{"compound": "orthorhombic K2Se3(010)/cubic BaSe(100) stack", "method": "r²SCAN+rVV10 with HSE06 band edges", "band offset VBM(film) − VBM(substrate) [eV]": 0.258, "band offset CBM(film) − CBM(substrate) [eV]": -0.926}
{"compound": "TiWRe", "space_group": "Cmcm", "method": "r²SCAN+rVV10", "volume per atom [Å³/atom]": 15.2}
{"compound": "α-GaN", "system": "Ca–Fe complex (Ca_Ga–Fe_Ga)", "method": "HSE06", "remark": "shallow levels aren't counted", "max. stable charge state [e]": 1, "most negative stable charge state [e]": -1}
{"compound": "ScSb3Se4Te2", "system": "sheet, +2% uniaxial strain in its plane, at right angles to a shortest lattice vector", "method": "r2SCAN", "electron effective mass [m_e]": 0.20}
{"compound": "EuPdIn4", "space_group": "Cmcm", "method": "r2SCAN", "Pd–In nearest-neighbor distance [Å]": 2.66, "nearest-neighbour spacing d(In–In) [Å]": 2.98, "Eu–In nearest-neighbor distance [Å]": 3.25}
{"compound": "CuGaSeS", "space_group": "Cc", "method": "r²SCAN with spin–orbit coupling", "remark": "The undoped crystal's own electrons and holes change the coefficient by 10 μV/K or more up to 10¹⁸ per cm³ at 900 K, and the second set's often at heavier doping and lower temperature too. Those values hang on the gap, and on giving electrons and holes the same relaxation time. r2SCAN usually makes a gap too narrow. HSE06 gives these bands a gap of 1.72 eV", "S (undoped, τ ∝ 1/DOS, 600 K) [uV/K]": -753, "S (undoped, τ ∝ 1/DOS, 900 K) [uV/K]": -493}
{"compound": "CdSbO2Cl", "space_group": "P21/m", "method": "LDA", "harmonic mean of the directional hole effective masses [m_e]": 1.103}
{"compound": "film of 3C-Ag(110) on monoclinic Pt3Si(10-1)", "method": "r²SCAN+rVV10", "work per unit area to separate the interface into two free surfaces [J/m2]": 2.48, "smallest cross-interface atomic separation [Å]": 2.70, "CPD [eV]": -0.970}
{"compound": "SrAgF4", "space_group": "C2/m", "method": "r2SCAN", "principal component of the electric field gradient at the fluorine site [×10²¹ V/m²]": 9.62, "ηQ(F)": 0.07}
{"compound": "Nb3Mn4B7", "space_group": "Cmcm", "method": "r2SCAN", "free-carrier plasma frequency [eV]": 2.47, "r.m.s. Fermi speed [×10⁵ m/s]": 2.50, "ρ·λ [×10⁻¹⁶ Ω m²]": 21.7, "minimum plasma energy ħω_p [eV]": 1.99, "ωp,max [eV]": 2.74, "resistivity scaling figure of merit ρλ for the best axis [×10⁻¹⁶ Ω m²]": 17.7}
{"compound": "In2Te5(I)", "method": "r²SCAN and r²SCAN+rVV10", "electronic part of the relative permittivity (εel)": 11.8, "ionic contribution to the dielectric constant": 22.7, "refractive index (RI)": 3.44, "refractive index anisotropy (Δn)": 0.812, "reflectance R (hν < Eg)": 0.301, "electronic contribution to the polarizability [Å³ per formula unit]": 45.9}
{"compound": "Sb4SiTe7", "space_group": "P-3m1", "method": "r²SCAN+rVV10", "E(VB) − E(VB−1) [eV]": 0.21}
{"compound": "ScMg3Au2", "space_group": "Pmc21", "method": "Ziman's formula (on r²SCAN's electron-phonon coupling, with PBEsol's spin-orbit correction)", "d ln ρe-ph/dT at T = 300 K (r2SCAN, SOC-corrected where applicable) [% per K]": 0.353}
{"compound": "amorphous Al2O3", "system": "Ge on Al's site, mean over sites", "method": "HSE06", "remark": "this method missed its lab check; a learned potential made the glass", "vertical defect level above Ev, charge state -1 to 0 [eV]": 0.90, "unrelaxed charge transition level, energy below E_CBM, -1 → 0 in the -1 geometry [eV]": 4.56}
{"compound": "RuPdSi", "space_group": "F-43m", "method": "r2SCAN", "E_f [eV per atom]": -0.46}
{"compound": "Ba4LaRu3O12", "space_group": "C2/m", "method": "r2SCAN", "average on-site force constant of Ba [N/m]": 73, "average on-site force constant of La [N/m]": 220, "average on-site force constant of Ru [N/m]": 545, "average on-site force constant of O [N/m]": 158}